Simulation summary

formula	space group	case	theory	remark	result
In4Rh5Hf	P4/mmm, tetragonal	-	r2SCAN	-	unscreened plasma energy of free electrons 3.63 eV; least unscreened plasma energy over polarisations 2.52 eV; lowest plasmon 12.57 eV; sunlight absorbed by an opaque piece 48 %; daylight through a 10 nm film 31 %; width of hyperbolic range 0.00 eV
Al2InAg6	C2/c, monoclinic	-	r2SCAN	-	electrons per atom (filled shells, Al 3p) 2.5; band centre from the Fermi level (filled shells, Al 3p) -3.80 eV
rubidium hexachloroantimonate(V)	C2/c, monoclinic	-	r2SCAN+rVV10	-	magnetic moment 0.00 μB/atom
InCa8N4	I4/m, tetragonal	-	r2SCAN	-	magnetic moment 0.07 μB/atom
zinc-blende indium(III) phosphide	-	diffusion of indium-site scandium via indium vacancies, -3 charge state	RPA+ on r2SCAN's orbitals	this method missed its lab check	migration barrier (in all three dimensions) 1.60 eV
Mg2Rh2B	Cmmm	-	r2SCAN	-	resistivity times mean free path along worst axis 33.1 ×10⁻¹⁶ Ω m²
TiRb3OF5	I4mm, tetragonal	-	r2SCAN shifted to the HSE06 gap	-	refractive index at 589 nm (across c) 1.49; refractive index at 589 nm (along c) 1.60
normal spinel magnesium aluminum oxide	-	V_Al defect, at the chemical potential limit most favorable to the defect	r2SCAN with HSE06 band edges	-	formation energy with Fermi level in mid gap 3.07 eV